Calculated properties

Calculations on Pd3Se (palladium selenide) (Cmcm, no. 63) with DFT-r2SCAN yield a volume of the unit cell of 267.5 Å³, a number of atoms in the cell of 16 and a volume per atom of 16.72 Å³.
With MACE-MPA-0 (machine-learned potential), we obtain for Pt3Bi2Se2 (platinum bismuth selenide) (I213, no. 199) a unit cell volume of 653.5 Å³ and a number of formula units Z of 4.
Calculations on ZrSHBr (R3m) with r2SCAN+D3(BJ) yield a conventional cell volume (hexagonal axes) of 215.2 Å³ and a number of atoms in the cell of 12.
With DFT-r2SCAN, we obtain for Ho5Tc2O12 (holmium technetium oxide) (C2/m, no. 12) a unit-cell volume (38 atoms) of 486.8 Å³.
With r2SCAN+D3(BJ)-ATM, we obtain for InB6P7 (Imm2, no. 44) a volume of the conventional unit cell of 364.9 Å³, a number of formula units Z of 2 and a volume per atom of 13.03 Å³.
With PET-OMAD-S+D3(BJ) (machine-learned potential), we obtain for In2AlN3 (indium aluminum nitride) (Cmc21, no. 36) a cell volume of 320.0 Å³ and a number of formula units Z of 4.
Calculations on TeSe2 (C2) with optPBE-vdW yield a cell volume (Z = 2) of 179.8 Å³.
Calculations on Sc2MgAs2 (scandium magnesium arsenide) (P4/mbm, no. 127) with DFT-r2SCAN yield a cell volume of 194.0 Å³ and a number of atoms in the cell of 10.
With DFT-r2SCAN, we obtain for FeRhGe (iron rhodium germanide) (P4/nmm, no. 129) a volume of the unit cell of 81.48 Å³ and a number of formula units Z of 2.
With RPBE+U+SOC, we obtain for zinc telluride a volume of the unit cell (Z = 4) of 242.2 Å³ and a volume per atom of 30.28 Å³.
Calculations on GaAlNAs (R3m) with DFT-r2SCAN yield a volume of the conventional unit cell (hexagonal axes, Z = 3) of 199.0 Å³.
With DFT-r2SCAN, we obtain for Ge3Sn4C5 (P3m1, no. 156) a cell volume of 196.7 Å³ and a number of atoms in the cell of 12.
With DFT-r2SCAN, we obtain for Hg5TeSe4 (I-4m2) a conventional cell volume of 613.8 Å³ and a number of formula units Z of 2.
With DFT-PBE, we obtain for SnHfO4 (P21/c) a conventional cell volume of 152.2 Å³ and a number of atoms in the cell of 12.
With DFT-PBEsol, we obtain for CdHg7S5Se3 (P3m1, no. 156) a unit-cell volume of 427.2 Å³ and a number of formula units Z of 1.
With DFT-r2SCAN, we obtain for SrTcO3 (strontium technetium oxide) (Cmc21, no. 36) a volume of the conventional unit cell of 1997 Å³ and a number of atoms in the cell of 160.
With DFT-r2SCAN, we obtain for InAl2BN4 (P-42m) a conventional cell volume (Z = 1) of 82.01 Å³.
With DFT-r2SCAN, we obtain for PbAuBiSe3 (P21/m) a volume of the unit cell (12 atoms) of 335.2 Å³.
Calculations on RbAlSbH (P3m1, no. 156) with WC yield a volume of the conventional unit cell of 104.8 Å³ and a number of formula units Z of 1.
Calculations on ScZrGa2 intermetallic (Pmmm, no. 47) with DFT-PBEsol yield a unit cell volume (Z = 1) of 72.35 Å³.
With DFT-r2SCAN, we obtain for Cr2FeAl intermetallic (Immm, no. 71) a volume of the conventional unit cell of 99.60 Å³ and a number of atoms in the cell of 8.
With DFT-PBEsol, we obtain for AgNaClBr (P3m1, no. 156) a volume of the unit cell of 116.6 Å³ and a number of formula units Z of 1.
With BEEF-vdW, we obtain for InSb2Se4Br (C2/m, no. 12) a unit-cell volume of 971.5 Å³, a number of formula units Z of 4 and a volume per atom of 30.36 Å³.
With PBEsol+SOC, we obtain for molybdenum a cell volume (2 atoms) of 30.68 Å³.
With DFT-HSE06, we obtain for Ag2HgGeS4 (I-4, no. 82) a cell volume V (Z = 2) of 374.9 Å³.
Calculations on WPt2 (Cmcm) with SevenNet-0 (machine-learned potential) yield a volume of the conventional unit cell of 186.9 Å³, a number of formula units Z of 4 and a volume per atom of 15.58 Å³.
With RPBE, we obtain for antiperovskite Co3InN a unit-cell volume (5 atoms) of 58.48 Å³.
With DFT-PBEsol, we obtain for Ba3MnO4 (barium manganese oxide) (R-3c, no. 167) a unit-cell volume (hexagonal axes, Z = 6) of 875.3 Å³.
With r2SCAN+U, we obtain for Mn2FeRuO6 (manganese iron ruthenium oxide) (R3, no. 146) a unit-cell volume (hexagonal axes) of 320.7 Å³ and a number of formula units Z of 3.
With revPBE, we obtain for alpha-zinc phosphide a volume of the unit cell of 773.6 Å³, a number of atoms in the cell of 40 and a volume per atom of 19.34 Å³.
With PET-OMAD-S (machine-learned potential), we obtain for Na2H2OS (Pm, no. 6) a unit-cell volume of 84.49 Å³ and a number of atoms in the cell of 6.
With DFT-r2SCAN, we obtain for CaLaGe3 (calcium lanthanum germanide) (Cmcm, no. 63) a cell volume of 488.2 Å³, a number of atoms in the cell of 20 and a volume per atom of 24.41 Å³.